When a (10-1)-oriented ZrTa4Si4 surface (P21) is calculated with r2SCAN+rVV10, the work function is 4.3 eV.
When the (110) surface of VW (P4/nmm) is calculated with PBE, the work function is 4.8 eV.